According to r2SCAN+U, Co4Nb2O9 in P-3c1 has a single-crystal elastic constant C11 of 277 GPa, a single-crystal elastic constant C12 of 149 GPa, a single-crystal elastic constant C13 of 116 GPa, a single-crystal elastic constant C33 of 260 GPa, a single-crystal elastic constant C44 of 39.8 GPa and a single-crystal elastic constant C14 of 10.3 GPa.